Calculated properties

1. Mg₄Au₅Ge (P4/mmm): r2SCAN meta-GGA 450 nm reflectance 80 %, 550 nm reflectance 79 %, 633 nm reflectance 80 %, 650 nm reflectance 80 %
2. Nb₄Ni (Fmmm): SevenNet-l3i5 (machine-learned potential) (remark: doubtful: it relaxed to a cell whose proportions differ from the given one's by over 8%) lowest optical phonon frequency at Γ (imaginary shown as negative) 63.57 1/cm
3. AcP₃N₆ (Ibam): r²SCAN shifted to the HSE06 gap static refractive index n(0) 2.05, high-frequency dielectric constant ε∞ 4.20, 589 nm refractive index 2.10, long-wavelength Δn 0.144, birefringence at a wavelength of 589 nm 0.162, Abbe value 27
4. ThOSe (P4/nmm), Hᵢ defect: HSE06 hybrid DFT transition level (+/−) above Ev 1.31 eV, transition level (+/−) below Ec 0.30 eV